DFT results

Compound  Space group  Method  Result
Ca5Ag2Si2  Cmce  DFT-r2SCAN  imaginary part of the interband dielectric function at 3 eV 8.2; imaginary part of the interband dielectric function at 5 eV 3.9
tetragonal AlMnSi  P4/mmm  r²SCAN+rVV10, without spin-orbit coupling, averaged at 300 K, over all directions  direction-averaged hole mass 1.50 mₑ